Simulation summary

formula  symmetry  method  result
Mo2Sb3P2  P1, triclinic  r²SCAN+rVV10  volume of the unit cell (Z = 10) 1512 Å³
Ag2TeI6  C2, monoclinic  DFT (r2SCAN)  unit cell volume 714.6 Å³; number of atoms in the cell 18
AgBiO2  Pmc21  DFT-PBE  unit cell volume (Z = 2) 134.5 Å³; volume per atom 16.81 Å³
CuBaSi  P63/mmc, hexagonal  rMS-RPBEl  conventional cell volume 152.9 Å³; number of formula units Z 2
GaZnTiAl  Pmmm, orthorhombic  DFT (r2SCAN)  unit cell volume 59.55 Å³; number of atoms in the cell 4
Nb2CuNaS4  P-6m2, hexagonal  DFT (r2SCAN)  unit cell volume 274.7 Å³; number of formula units Z 2; volume per atom 17.17 Å³
hafnium diselenide  R-3m, rhombohedral  DFT (LDA)  cell volume (hexagonal axes, 9 atoms) 218.0 Å³; volume per atom 24.23 Å³
WMoC  R3m  DFT-PBE  unit cell volume (hexagonal axes) 112.3 Å³; number of atoms in the cell 9
In3GaAs4  P-3m1, trigonal  r²SCAN+D3(BJ)  unit-cell volume (8 atoms) 174.6 Å³
vacancy-ordered double perovskite potassium bromoplatinate  Fm-3m, cubic  DFT-PBE  volume of the unit cell 1181 Å³; number of atoms in the cell 36; volume per atom 32.79 Å³
ferruccite (sodium fluoborate)  Cmcm, orthorhombic  DFT-PBEsol  cell volume V 288.9 Å³; number of formula units Z 4
BaCaPtGa  R3m  r²SCAN+SOC  cell volume V (hexagonal axes, 12 atoms) 400.9 Å³; volume per atom 33.41 Å³
Al2GaInS6  Cm, monoclinic  MACE-MPA-0 (machine-learned potential)  cell volume V 504.4 Å³; number of formula units Z 2
CuAgBa2Se2F2  P-4m2, tetragonal  DFT (r2SCAN)  unit cell volume (Z = 1) 172.3 Å³; volume per atom 21.54 Å³
IrCeCa2  Cmcm, orthorhombic  hybrid DFT (HSE06)  cell volume 507.6 Å³; number of formula units Z 4
LuTaN2  P-6m2  DFT (r2SCAN)  unit cell volume (Z = 1) 46.12 Å³